Q: What does rVV10 give for HgB2C8N8 in P-3m1 (+1.5% biaxial strain in the (0001) plane)?
A: The lowest optical phonon at the zone centre (negative if imaginary) is 33.03 cm⁻¹.

Task: estimate the DD-RSH-CAM result for Zr on Cd's site in wurtzite CdSe in P63mc (remark: further charges may be stable).
Answer: zero phonon line (hole capture at charge +1) 1.75 eV, relaxation energy (hole capture at charge +1) 0.37 eV, mean phonon energy (hole capture at charge +1) 24 meV, lower bound on the Huang Rhys factor (hole capture at charge +1) 15.3, classical barrier to nonradiative capture (hole capture at charge +1) 1.27 eV and emission peak if radiative (hole capture at charge +1) 1.38 eV

Q: What does PBEsol give for LaMo2Si2C in P4/mmm?
A: The density of states within about 0.2 eV of the Fermi level is 0.491 states/eV per atom, the shear modulus (Hill average) is 108.7 GPa, the Young's modulus (Hill average) is 271.6 GPa, the elastic constant C11 is 404.0 GPa, the elastic constant C12 is 90.53 GPa and the elastic constant C13 is 86.77 GPa.

Q: What does r2SCAN give for a self-trapped electron in ordered Mg0.25Zn0.75Se in I-42m (remark: no self-trapped carrier was found)?
A: The trapping energy is 0.00 eV.

Q: What does rVV10 give for U2CuAuSn2 in P-3m1 (2 + 2 superlattice)?
A: The computed band gap is 0.00 eV.

Task: estimate the HISS result for P_Rh⁰ (4-fold site) in LaRh2P2 in I4/mmm (30-atom cell).
Answer: density of states within about 0.4 eV of the Fermi level 0.278 states/eV per atom

Task: estimate the r2SCAN+D3(BJ) result for a sheet of SiAsS in P-1 (1 layer).
Answer: cleavage energy 0.27 J/m2

Task: estimate the r2SCAN+rVV10 result for PtSnSe in R3.
Answer: shear modulus 63 GPa and Young's modulus 162 GPa

Q: What does r2SCAN give for 24R-SiC in R3m (remark: signs depend on the cell's orientation)?
A: The second-harmonic coefficient (d33) is 11.1 pm/V, the second-harmonic coefficient (d31) is -5.64 pm/V and the second-harmonic coefficient (d22) is -1.97 pm/V.

Q: What does r2SCAN with spin–orbit coupling give for electrons in AgBi(SO4)2 in R-3?
A: The Seebeck coefficient at 900 K (doping 1e+18 per cm³) is -730 μV/K, the Seebeck coefficient at 900 K (doping 1e+19 per cm³) is -532 μV/K, the Seebeck coefficient at 900 K (doping 1e+20 per cm³) is -334 μV/K and the Seebeck coefficient at 900 K (doping 1e+21 per cm³) is -141 μV/K.

Task: estimate the r2SCAN result for Ca3PtSi3 in C2/m.
Answer: bulk modulus 70 GPa

Q: What does r2SCAN+rVV10 with HSE06 band edges give for Pnma GaO2H(100) on Cm B4C(010)?
A: The valence offset (film less substrate) is -3.42 eV and the conduction offset (film less substrate) is -1.68 eV.

Task: estimate the HSE06+D3(BJ) result for Zr2TiSe4Te2 in C2/m.
Answer: computed band gap 0.00 eV

Q: What does HSE06 with spin–orbit coupling give for holes in Ca2ZrO4 in Pbam?
A: The highest power factor over relaxation time (300 K) is 14 ×10¹⁰ W/(m K² s), the highest power factor over relaxation time (600 K) is 24 ×10¹⁰ W/(m K² s) and the highest power factor over relaxation time (900 K) is 28 ×10¹⁰ W/(m K² s).

Q: What does r2SCAN give for LaNi3PdGa in P2/m?
A: The elastic constant (C44) is 51.5 GPa, the elastic constant (C55) is 50.0 GPa, the elastic constant (C66) is 65.8 GPa, the elastic constant (C15) is -3.6 GPa, the elastic constant (C25) is -1.2 GPa and the elastic constant (C35) is 4.0 GPa.

Task: estimate the HISS result for Si2H2Cl4 in P21/c (at 3 GPa).
Answer: computed smallest direct gap 6.354 eV

Task: estimate the PBEsol result for Zr6CoAs2 in P-62m.
Answer: bulk modulus 136 GPa

Q: What does r2SCAN+rVV10 give for CuTaF6 in C2/m?
A: The formation energy is -2.89 eV/atom.

Q: What does HSE06 give for Cs3Ba2USe6 in C2/m?
A: The computed least direct gap is 2.28 eV.

Q: What does r2SCAN give for ordered LaAu2Ga0.5Al1.5 in P-4m2?
A: The absorption of a small sphere in water (400 to 700 nm) is 23 μm²/μm³ and the absorption of a small sphere in water (700 to 1350 nm) is 5.8 μm²/μm³.

Task: estimate the r2SCAN result for CaHf6TiCo6PtSb7As in R3m.
Answer: formation energy -0.78 eV/atom

Q: What does PBEsol give for YVOSe2 in C2/m (at 2.5 GPa)?
A: The lowest optical phonon at the zone centre (negative if imaginary) is 81.21 cm⁻¹.

Q: What does r2SCAN give for Li3TmAs2 in P-3m1 (remark: 4f levels left out)?
A: The energy above hull is 1 meV/atom and the density is 5.54 g/cm³.

Q: What does r2SCAN give for Nb3Mo4Cr in P4/mmm?
A: The field gradient Vzz (Cr) is -2.66 ×10²¹ V/m², the field gradient's asymmetry (Cr) is 0.00, the quadrupole coupling size (Cr) is 9.65 MHz and the highest NQR line (Cr) is 4.83 MHz.